Calculated properties

Compound	Symmetry	System	Method	Remark	Result	measured
Gd5Fe2B6	R-3m	-	r2SCAN	-	μ0M 2.02 T; P(EF) 13 %	-
crystalline Ta3HfN4 on amorphous Al2O3 with 4.5 O/nm² between them	-	-	r2SCAN	a learned potential made the glass	work function of the metal surface exposed by separating the interface 5.572 eV	-
MnPt6Au	P4/mmm	-	r2SCAN with spin–orbit coupling	-	magnetic anisotropy constant K -0.75 MJ/m³; magnetocrystalline anisotropy energy -0.58 meV per magnetic atom	-
CaLaPuO6	P-31c	-	r2SCAN+U	-	modulus of the Pu atomic spin moment with SO coupling 1.14 μ_B	-
Y2MgPtO6	P21/c	-	r2SCAN	-	first-neighbor distance r(Pt–O) 2.02 Å; first-neighbor distance r(Mg–O) 2.04 Å; first-neighbor distance r(Y–O) 2.24 Å	-
Ti2InN MAX phase	-	dilute-limit Au incorporation	r2SCAN	-	Au solution energy E_sol -0.99 eV; solution energy of Au at the solubility limit -0.33 eV; V(cell with one Au solute) − V(pristine cell) -1.9 Å^3	-
Sm2Ti2O5S2	I4/mmm	-	rVV10	4f levels left out	computed direct band gap 0.81 eV	band gap 2.13 eV
Ca2Y2Pt3	R-3m	-	r2SCAN	-	maximum ρλ over the transport axes 21.8 ×10⁻¹⁶ Ω m²	-
Bi3InO6	R-3	p-type transport	r2SCAN with spin–orbit coupling	-	Seebeck coefficient S at T = 600 K and doping concentration 1e+18 cm⁻³ 786 μV K⁻¹; Seebeck coefficient S at T = 600 K and doping concentration 1e+19 cm⁻³ 588 μV K⁻¹; Seebeck coefficient S at T = 600 K and doping concentration 1e+20 cm⁻³ 389 μV K⁻¹; Seebeck coefficient S at T = 600 K and doping concentration 1e+21 cm⁻³ 189 μV K⁻¹	-
non-crystalline Si0.85Sr0.15O1.85	-	-	r2SCAN	a learned potential made the glass	low-frequency dielectric constant 5.686	-
BaTeF6	Fdd2	-	r2SCAN	signs depend on the cell's orientation	piezoelectric stress constant (e15) 0.17 C/m²; piezoelectric stress constant (e24) -0.02 C/m²; piezoelectric stress constant (e31) 0.36 C/m²; piezoelectric stress constant (e32) 0.19 C/m²; piezoelectric stress constant (e33) 0.75 C/m²	-
Sr3Ru(CN)3	P63/m	(0001) facet, Sr3Ru(CN)3-terminated, with Sr3Ru(CN)3 beneath	r2SCAN	-	γ_surf 0.54 J/m²	-